DFT results

NaSrSn<sub>2</sub> (space group Cmcm) was studied in DFT-r2SCAN, where its nearest neighbours (Sn–Sn) equals 2.86 Å, its nearest neighbours (Na–Sn) equals 3.33 Å and its nearest neighbours (Sr–Sn) equals 3.44 Å.

Within DFT-r2SCAN, Nb3V3Rh2 (space group R32) is found to have a nearest neighbours (Nb–V) of 2.48 Å and a nearest neighbours (V–Rh) of 2.73 Å.

YMg<sub>2</sub>Pd<sub>2</sub> (space group I4/mmm) was studied in DFT-r2SCAN, where its nearest neighbours (Pd–Pd) equals 2.65 Å, its nearest neighbours (Mg–Pd) equals 2.68 Å and its nearest neighbours (Y–Pd) equals 3.14 Å.

Ba<sub>3</sub>Y<sub>3</sub>ScTe<sub>8</sub> (space group R-3m) was studied in r2SCAN+rVV10, where its nearest neighbours (Sc–Te) equals 3.03 Å, its nearest neighbours (Y–Te) equals 3.08 Å and its nearest neighbours (Ba–Te) equals 3.41 Å.

Cs<sub>2</sub>Sc<sub>2</sub>PaSe<sub>6</sub> (space group C2/m) was studied in r2SCAN+rVV10, where its nearest neighbours (Sc–Se) equals 2.73 Å, its nearest neighbours (Pa–Se) equals 2.85 Å and its nearest neighbours (Cs–Se) equals 3.54 Å.

Within r2SCAN+rVV10, CaLaSb (space group I4/mmm) is found to have a nearest neighbours (Ca–Sb) of 3.28 Å and a nearest neighbours (La–Sb) of 3.29 Å.

Within r2SCAN+rVV10, Zr<sub>4</sub>PTe<sub>5</sub> (space group C2/m) is found to have a nearest neighbours (Zr–P) of 2.56 Å and a nearest neighbours (Zr–Te) of 2.87 Å.

CsNi<sub>2</sub>S<sub>3</sub> (space group P-3m1) was studied in DFT-r2SCAN, where its nearest neighbours (Ni–S) equals 2.20 Å and its nearest neighbours (Cs–Ni) equals 3.50 Å.

Within DFT-r2SCAN, O-form phosphorus pentoxide is found to have a nearest neighbours (P–O) of 1.45 Å.

Zr<sub>8</sub>Co<sub>3</sub>Pd (space group C222) was studied in DFT-r2SCAN, where its nearest neighbours (Zr–Co) equals 2.67 Å and its nearest neighbours (Zr–Pd) equals 2.76 Å.

Within DFT-r2SCAN, Y<sub>2</sub>Rh<sub>2</sub>Zn (space group Immm) is found to have a nearest neighbours (Rh–Zn) of 2.57 Å and a nearest neighbours (Y–Rh) of 2.89 Å.

Within r2SCAN+U, iron vanadate (FeVO<sub>4</sub>) (space group I-4) is found to have a nearest neighbours (V–O) of 1.70 Å and a nearest neighbours (Fe–O) of 1.86 Å.

Within DFT-r2SCAN, Mn<sub>2</sub>Co<sub>5</sub>SiB<sub>2</sub> (space group P4/mbm) is found to have a nearest neighbours (Co–B) of 2.01 Å, a nearest neighbours (Co–Si) of 2.34 Å and a nearest neighbours (Mn–B) of 2.38 Å.

Within DFT-r2SCAN, Fe<sub>2</sub>GaSi (space group P4/mmm) is found to have a nearest neighbours (Fe–Si) of 2.36 Å and a nearest neighbours (Fe–Ga) of 2.47 Å.

Within r2SCAN+rVV10, Y<sub>2</sub>InSe (space group R-3m) is found to have a nearest neighbours (Y–Se) of 2.88 Å and a nearest neighbours (Y–In) of 3.12 Å.

Within r2SCAN+rVV10, Tl3AgU2Te6 (space group C2/m) is found to have a nearest neighbours (U–Te) of 3.05 Å, a nearest neighbours (Ag–Te) of 3.06 Å and a nearest neighbours (Tl–Te) of 3.39 Å.

Within DFT-r2SCAN, Ni<sub>2</sub>Cu<sub>5</sub>Zn<sub>2</sub> (space group Cm) is found to have a nearest neighbours (Cu–Cu) of 2.51 Å, a nearest neighbours (Ni–Zn) of 2.51 Å and a nearest neighbours (Cu–Zn) of 2.52 Å.

Within r2SCAN+rVV10, Rb<sub>2</sub>LiCdBr<sub>5</sub> (space group Cmc2<sub>1</sub>) is found to have a nearest neighbours (Li–Br) of 2.43 Å, a nearest neighbours (Cd–Br) of 2.67 Å and a nearest neighbours (Rb–Br) of 3.31 Å.

Within r2SCAN+rVV10, CsAgYBr<sub>5</sub> (space group C2/c) is found to have a nearest neighbours (Ag–Br) of 2.68 Å, a nearest neighbours (Y–Br) of 2.77 Å and a nearest neighbours (Cs–Br) of 3.51 Å.

Within r2SCAN+rVV10, Ra<sub>2</sub>NpS<sub>4</sub> (space group Pbam) is found to have a nearest neighbours (Np–S) of 2.64 Å and a nearest neighbours (Ra–S) of 3.17 Å.

Within r2SCAN+rVV10, Rb<sub>2</sub>CeAcS<sub>4</sub> (space group P2/m) is found to have a nearest neighbours (Ce–S) of 2.89 Å, a nearest neighbours (Ac–S) of 2.98 Å and a nearest neighbours (Rb–S) of 3.34 Å.

C9H9N3O5 (space group P-1) was studied in r2SCAN+rVV10, where its nearest neighbours (H–N) equals 1.02 Å, its nearest neighbours (C–H) equals 1.08 Å, its nearest neighbours (O–N) equals 1.22 Å, its nearest neighbours (C–O) equals 1.24 Å and its nearest neighbours (C–C) equals 1.38 Å.

AlIr₂ZrSr (space group I4̄m2) was studied in DFT-r2SCAN, where its nearest neighbours (Ir–Ir) equals 2.61 Å, its nearest neighbours (Ir–Al) equals 2.64 Å, its nearest neighbours (Zr–Ir) equals 2.64 Å and its nearest neighbours (Sr–Ir) equals 3.31 Å.

Within r2SCAN+rVV10, CuSe2Cl (space group P21/c) is found to have a nearest neighbours (Cu–Cl) of 2.29 Å and a nearest neighbours (Se–Se) of 2.30 Å.